Computed values

[DFT-r2SCAN] monoclinic AgSSeY in P2₁, #4: band-gap shift per unit pressure = -11.0 meV/GPa, calculated band gap volume deformation potential = 0.71 eV, calculated direct band gap deformation potential ∂Eg,dir/∂ln V = 0.71 eV, hydrostatic bulk modulus = 64.4 GPa
[DFT-r2SCAN] MgZn2As2 in P-3m1: energy above the hull (EAH) = 0.0 meV per atom, atomization energy per atom = 2.51 eV per atom, crystal density = 5.33 g cm⁻³